Compound  Symmetry  Case  Functional  Result
LiMgSc5V2N8  P2/m, #10  -  r²SCAN+DMFT at 600 K with a fixed double counting, paramagnetic  energy gap from paramagnetic DMFT 0.0 eV; largest DMFT instantaneous local moment m_inst along the spin quantisation axis 1.90 μB; largest persistent on-site moment along one axis in the paramagnetic DMFT solution 0.78 μB
NiAl5Si2P8  I-4m2, #119  double counting: fixed, bands: pbesol, kelvin: 600  PBEsol+DMFT at 600 K with a fixed double counting, paramagnetic  energy gap from paramagnetic DMFT 0.0 eV; ratio of the DMFT effective mass to the band mass 1.82; Sommerfeld parameter γ per f.u. in dynamical mean-field theory (DMFT) 23.7 mJ/(mol K²); largest persistent on-site moment along one axis in the paramagnetic DMFT solution 0.40 μB; largest DMFT instantaneous local moment m_inst along the spin quantisation axis 1.00 μB
Ni2ScSbO6  R3, #146  double counting: following, bands: r2scan, kelvin: 600  r²SCAN+DMFT at 600 K with no U on the anions, paramagnetic  energy gap from paramagnetic DMFT 2.4 eV; largest persistent on-site moment along one axis in the paramagnetic DMFT solution 1.83 μB; largest DMFT instantaneous local moment m_inst along the spin quantisation axis 1.882 μB
Ni2Pd6B  Fm-3m, #225  double counting: fixed, bands: pbesol, kelvin: 600  PBEsol+DMFT at 600 K with a fixed double counting, paramagnetic  energy gap from paramagnetic DMFT 0.0 eV; largest persistent on-site moment along one axis in the paramagnetic DMFT solution 0.80 μB; largest DMFT instantaneous local moment m_inst along the spin quantisation axis 1.08 μB
FeRhAl2  P4/nmm, #129  -  r²SCAN+DMFT at 600 K with a fixed double counting, paramagnetic  energy gap from paramagnetic DMFT 0.0 eV
Mn2ZnGa  P4/mmm, #123  -  r²SCAN+DMFT at 600 K with a fixed double counting, paramagnetic  energy gap from paramagnetic DMFT 0.0 eV; largest DMFT instantaneous local moment m_inst along the spin quantisation axis 3.27 μB; largest persistent on-site moment along one axis in the paramagnetic DMFT solution 2.99 μB
Hf3Co2Pd13Sn2  C2/m  double counting: fixed, bands: pbesol, kelvin: 600  PBEsol+DMFT at 600 K with a fixed double counting, paramagnetic  energy gap from paramagnetic DMFT 0.0 eV; ratio of the DMFT effective mass to the band mass 1.89; Sommerfeld parameter γ per f.u. in dynamical mean-field theory (DMFT) 49.4 mJ/(mol K²); largest persistent on-site moment along one axis in the paramagnetic DMFT solution 0.83 μB; largest DMFT instantaneous local moment m_inst along the spin quantisation axis 1.59 μB
Ti4Mn3Ga  Im-3m, #229  double counting: fixed, bands: pbesol, kelvin: 600  PBEsol+DMFT at 600 K with a fixed double counting, paramagnetic  energy gap from paramagnetic DMFT 0.0 eV; ratio of the DMFT effective mass to the band mass 1.38; Sommerfeld parameter γ per f.u. in dynamical mean-field theory (DMFT) 26.6 mJ/(mol K²); largest persistent on-site moment along one axis in the paramagnetic DMFT solution 0.43 μB; largest DMFT instantaneous local moment m_inst along the spin quantisation axis 1.94 μB
HfTi2MnCo8  R3m, #160  -  r²SCAN+DMFT at 600 K with a fixed double counting, paramagnetic  energy gap from paramagnetic DMFT 0.0 eV; largest DMFT instantaneous local moment m_inst along the spin quantisation axis 3.67 μB; long-time local moment from DMFT 3.50 μB
Ba4TiNb3O12  Im-3m, #229  double counting: fixed, bands: r2scan, kelvin: 600  r²SCAN+DMFT at 600 K with a fixed double counting, paramagnetic  energy gap from paramagnetic DMFT 0.0 eV; ratio of the DMFT effective mass to the band mass 1.25; Sommerfeld parameter γ per f.u. in dynamical mean-field theory (DMFT) 16.8 mJ/(mol K²); largest persistent on-site moment along one axis in the paramagnetic DMFT solution 0.17 μB; largest DMFT instantaneous local moment m_inst along the spin quantisation axis 1.45 μB
Mn3Co4Al  I4/mmm, #139  -  r²SCAN+DMFT at 600 K with a fixed double counting, paramagnetic  energy gap from paramagnetic DMFT 0.0 eV; largest DMFT instantaneous local moment m_inst along the spin quantisation axis 3.44 μB; long-time local moment from DMFT 3.20 μB
Zr2TiCo3NiSn3  P3m1  double counting: fixed, bands: r2scan, kelvin: 600  r²SCAN+DMFT at 600 K with a fixed double counting, paramagnetic  energy gap from paramagnetic DMFT 0.0 eV; largest persistent on-site moment along one axis in the paramagnetic DMFT solution 0.71 μB; largest DMFT instantaneous local moment m_inst along the spin quantisation axis 1.56 μB